hybrid DFT (HSE06) gives Mg3ZnSe4 [Pmn2_1] a total spin moment of 0.00 μB/formula unit. WC predicts that Sr2ScRuO6 [P-1] (remark: other calculations of this phase find no net moment) has a total magnetic moment per formula unit of 2.71 μB. DFT (PBE) predicts that CoNi3Al4 [Im-3m] has a net moment of 0.86 μB/formula unit. r2SCAN+U predicts that Sr4Co3IrO12 [P1] has a magnetic moment of 0.00 μB/formula unit. r2SCAN+rVV10 predicts that LiBaP [P-6m2] has a total magnetic moment per formula unit of 0.00 μB. DFT (LDA) gives Fe4Co3Pd [Im-3m] (remark: another spin order may be lower) a total magnetic moment per formula unit of 16.47 μB. DFT (r2SCAN) gives YMn3AlGa3O12 [R-3] (remark: not the ground state) a total spin moment per formula unit of 12.0 μB. DFT (r2SCAN) gives MnN [P4/mmm] a total magnetic moment per formula unit of 0.13 μB.